Ba2HfS4 (space group No. 139) by r2SCAN+rVV10 and r2SCAN => frequency of the strongest IR mode 370 1/cm, band strength A of the most intense IR absorption 1603 km/mol, combined IR intensity of all vibrational modes 5069 km/mol, frequency of the highest polar LO mode 427 1/cm
MgRh2Se4 (space group Fd-3m) by r²SCAN => frequency of the strongest IR mode 277 1/cm, band strength A of the most intense IR absorption 537 km/mol, combined IR intensity of all vibrational modes 628 km/mol, frequency of the highest polar LO mode 286 1/cm
Ba2Ti6O11N2 (space group Cm) by r²SCAN => frequency of the strongest IR mode 212 1/cm, band strength A of the most intense IR absorption 4867 km/mol, combined IR intensity of all vibrational modes 39856 km/mol, frequency of the highest polar LO mode 884 1/cm
MgFeCr4O8 (space group No. 8) by r2SCAN+U and HSE06 => frequency of the strongest IR mode 463 1/cm, band strength A of the most intense IR absorption 1903 km/mol, combined IR intensity of all vibrational modes 10181 km/mol, frequency of the highest polar LO mode 726 1/cm
rock salt HoN by r²SCAN => frequency of the strongest IR mode 172 1/cm, band strength A of the most intense IR absorption 4566 km/mol, combined IR intensity of all vibrational modes 4566 km/mol, frequency of the highest polar LO mode 534 1/cm
Lu3Y13O24 (space group No. 5) by r²SCAN => frequency of the strongest IR mode 367 1/cm, band strength A of the most intense IR absorption 4045 km/mol, combined IR intensity of all vibrational modes 32832 km/mol, frequency of the highest polar LO mode 622 1/cm
SrCoTeO5 (space group No. 15) by r2SCAN+U and HSE06 => frequency of the strongest IR mode 278 1/cm, band strength A of the most intense IR absorption 864 km/mol, combined IR intensity of all vibrational modes 5293 km/mol, frequency of the highest polar LO mode 780 1/cm
PuOBr (space group P4/nmm) by r2SCAN and PBEsol+U => frequency of the strongest IR mode 249 1/cm, band strength A of the most intense IR absorption 1762 km/mol, combined IR intensity of all vibrational modes 2259 km/mol, frequency of the highest polar LO mode 528 1/cm
KLaP4O12 (space group P21) by r²SCAN => frequency of the strongest IR mode 895 1/cm, band strength A of the most intense IR absorption 1470 km/mol, combined IR intensity of all vibrational modes 13608 km/mol, frequency of the highest polar LO mode 1323 1/cm
K3NaW2O8 (space group No. 15) by r²SCAN => frequency of the strongest IR mode 861 1/cm, band strength A of the most intense IR absorption 1050 km/mol, combined IR intensity of all vibrational modes 4840 km/mol, frequency of the highest polar LO mode 951 1/cm
Ag5ScF8 (space group No. 5) by r²SCAN => frequency of the strongest IR mode 434 1/cm, band strength A of the most intense IR absorption 662 km/mol, combined IR intensity of all vibrational modes 3508 km/mol, frequency of the highest polar LO mode 508 1/cm
Sr2Ca(PO4)2 (space group R-3m) by r²SCAN => frequency of the strongest IR mode 1000 1/cm, band strength A of the most intense IR absorption 3322 km/mol, combined IR intensity of all vibrational modes 8257 km/mol, frequency of the highest polar LO mode 1197 1/cm